{"compound": "ZrP2S6", "space_group": "P42/m", "system": "interstitial H, in the growth that favours it most", "method": "r2SCAN with HSE06 band edges", "ΔEf(q = +1) with the Fermi energy at the VBM [eV]": -0.05, "ΔEf(q = -1) with the Fermi energy at the VBM [eV]": 3.58}